Calculated properties

Task: estimate the DFT (r2SCAN) result for YZn6Zr5 (Immm).
Answer: wavelength (dip in reflectance) 700 nm and reflectance (dip in reflectance) 52 %

Task: estimate the DFT (r2SCAN) result for Mo2ScW (Imm2).
Answer: wavelength (dip in reflectance) 400 nm and reflectance (dip in reflectance) 53 %

Q: What does DFT (r2SCAN) give for Ga2Mg3 (P4/mbm)?
A: The wavelength (dip in reflectance) is 460 nm and the reflectance (dip in reflectance) is 73 %.

Q: What does DFT (r2SCAN) give for AuIn2Pt (P-3m1)?
A: The wavelength (dip in reflectance) is 430 nm and the reflectance (dip in reflectance) is 49 %.

Task: estimate the DFT (r2SCAN) result for Cr5Ga (Cmmm).
Answer: wavelength (dip in reflectance) 520 nm and reflectance (dip in reflectance) 47 %

Task: estimate the DFT (r2SCAN) result for LaN2Ti (P4/nmm).
Answer: wavelength (dip in reflectance) 520 nm and reflectance (dip in reflectance) 10 %

Q: What does DFT (r2SCAN) give for Ga3MgNi2 (Cmcm)?
A: The wavelength (dip in reflectance) is 400 nm and the reflectance (dip in reflectance) is 44 %.

Task: estimate the r²SCAN+rVV10 result for Cs3S6Th2Y (C2/m).
Answer: wavelength (dip in reflectance) 510 nm and reflectance (dip in reflectance) 9 %